Simulation summary

crystal  space group  functional  result
monoclinic SnBaI₄  C2/m  r²SCAN+rVV10  b-axis hole mass mh,b 0.77 m0; effective mass of holes at 17° to the a-axis 0.84 m0; hole effective mass at 17° from the c* axis 3.3 m0
tetragonal Nb₂Na₂O₅Cl₂  I4/mmm  r2SCAN meta-GGA  mh (∥ ab) 1.1 m0
rhombohedral AuBiSeS  R3m  r²SCAN+rVV10  mh (∥ ab) 1.1 m0; hole effective mass along the c axis 0.44 m0
C7H2N4O4  P21/c  r²SCAN+rVV10  hole band mass in a direction inclined at 3° to [001] 2.9 m0; b-axis hole mass mh,b 3.2 m0; m* of holes at 3° from the normal to (100) 17 m0
trigonal Mo₃Te₄Se₂  P3m1  r²SCAN+rVV10  mh (∥ ab) 0.86 m0
rhombohedral Pu₃LiK₂O₁₂  R3̄m  r2SCAN meta-GGA  mh (∥ ab) 5.5 m0; hole effective mass along the c axis 4.9 m0
orthorhombic PdK₂CsO₂  Pnnm  r²SCAN+rVV10  hole mass along the a-axis 7.1 m0; hole effective mass along the c axis 12 m0; b-axis hole mass mh,b 28 m0
tetragonal AgK₂Cl₄  P4/mmm  r²SCAN+rVV10  mh (∥ ab) 2.9 m0
tetragonal AmFrCl₃  I4/mcm  r²SCAN+rVV10  mh (∥ ab) 2.8 m0; hole effective mass along the c axis 3.8 m0
rhombohedral NpLa₃Tl₃S₈  R3̄m  r²SCAN+rVV10  mh (∥ ab) 1.1 m0; hole effective mass along the c axis 0.59 m0
NaTlUCl6  P-31c  r²SCAN+U  mh (∥ ab) 10 m0; hole effective mass along the c axis 37 m0
monoclinic TlSeS  C2  r²SCAN+rVV10  effective mass of holes at 13° to the a-axis 0.25 m0; b-axis hole mass mh,b 0.51 m0; hole effective mass at 13° from the c* axis 0.80 m0
C5H8N6O  P-1  r²SCAN+rVV10  hole effective mass along the c axis 2.0 m0; mh* (8° from b) 47 m0
orthorhombic BiEu₂BaNa₃Sb₂  Amm2  r²SCAN+rVV10  hole mass along the a-axis 20 m0; hole effective mass along the c axis 47 m0
MoOF  P3m1  r²SCAN+U+rVV10  mh (∥ ab) 6.4 m0
NH4AgWS4  I-4  r²SCAN+rVV10  mh (∥ ab) 7.4 m0; hole effective mass along the c axis 0.83 m0
monoclinic C₆H₁₈F₄GeP₂  P2₁/c  r²SCAN+rVV10  hole band mass in a direction inclined at 4° to [001] 3.8 m0; b-axis hole mass mh,b 5.2 m0; m* of holes at 4° from the normal to (100) 12 m0
monoclinic Zn₂Si₂AsP₃  C2  r2SCAN meta-GGA  hole effective mass at 23° from the c* axis 0.25 m0; b-axis hole mass mh,b 0.45 m0; effective mass of holes at 23° to the a-axis 0.83 m0
Ta2Se3S6  P-1  r²SCAN+rVV10  effective mass of holes at 5° to the a-axis 0.61 m0; hole effective mass along a direction 17° from [11̄1̄] 9.2 m0; effective hole mass at 32 degrees from the direction perpendicular to the a–c plane 9.9 m0
triclinic BaZrI₆O₁₈  P1̄  r2SCAN meta-GGA  hole effective mass along a direction 16° from [110] 10 m0; hole band mass in a direction inclined at 9° to [001] 18 m0; hole effective mass along a direction 20° from [11̄0] 23 m0
orthorhombic ReCaO₄  Pbcn  r2SCAN meta-GGA  hole effective mass along the c axis 1.9 m0; hole mass along the a-axis 3.9 m0
monoclinic Ba₂Te₃O₈  C2/c  r²SCAN+rVV10  hole effective mass along the c axis 10 m0; b-axis hole mass mh,b 13 m0; hole effective mass perpendicular to the bc plane 35 m0
tetragonal Fe(BC₄N₄)₂·2H₂O  I4̄2d  r²SCAN+rVV10  mh (∥ ab) 7.4 m0; hole effective mass along the c axis 24 m0
monoclinic MoRbCl₆  C2/c  r²SCAN+U+rVV10  hole effective mass along the c axis 1.8 m0; b-axis hole mass mh,b 3.2 m0; hole effective mass perpendicular to the bc plane 7.6 m0